Simulation summary

intermetallic ScRhGa3 in Pm-3m, No. 221 / r2SCAN / cell volume V (15 atoms) 240.6 Å³
γ-LiFeO2 in I41/amd, No. 141 / rigid-ion Morse (force field) (remark: not the ground state) / volume of the unit cell (16 atoms) 134.2 Å³ / volume per atom 8.386 Å³